Simulation summary

* Na4HF3 [Pm-3m]: DFT-PBEsol lowest optical-branch frequency at the BZ center (negative for an imaginary mode) 138.7 cm-1, one-third of the trace of the high-frequency dielectric tensor 2.137, long-wavelength refractive index n_∞ averaged over polarisation directions 1.462, birefringence (n_e − n_o) 0.000
* Sn5SSe3Te [R3m]: SG4 lowest optical-branch frequency at the BZ center (negative for an imaginary mode) 38.26 cm-1
* Al5N3O3 [Pmm2]: DFT (r2SCAN) lowest optical-branch frequency at the BZ center (negative for an imaginary mode) 118.2 cm-1
* Na3H2F [I4/mmm]: vdW-DF lowest optical-branch frequency at the BZ center (negative for an imaginary mode) 138.2 cm-1